Task: estimate the PBEsol result for cubic antiperovskite MgCNi3.
Answer: cell volume (Z = 1) 53.74 Å³